[PBEsol, harmonic, at constant volume] ordered NaBr0.25Cl0.75 (Pm-3m, #221): harmonic C_v(298 K) from PBEsol = 48.0 J/(mol K)
[PET-OMAD-S (machine-learned potential)] AuCu3-type LaSn3: lowest zone-center optical phonon frequency (negative if imaginary) = 49.65 cm-1, mean linear expansion coefficient α at room temperature = 16.23 ppm/°C, Grüneisen constant γ at room temperature = 1.857, molar heat capacity at constant pressure and 300 K = 100.96 J/(mol K), third-law entropy at 298.15 K = 198.20 J/(mol K); vs expt.: linear thermal expansion coefficient = 18.8 10⁻⁶/K (293 K)
[PBEsol, quasi-harmonic to first order, at constant pressure, with the electrons' part, if any] Tl6 Tm1 (Fm-3m, #225): C_p at room temperature (PBEsol) = 181.3 J/(mol K)
[DFT-PBE] AuGa2 (Fm-3m): lowest zone-center optical phonon frequency (negative if imaginary) = 129.4 cm-1, mean linear expansion coefficient α at room temperature = 19.82 ppm/°C, Grüneisen constant γ at room temperature = 1.967, molar heat capacity at constant pressure and 300 K = 76.29 J/(mol K), third-law entropy at 298.15 K = 134.01 J/(mol K)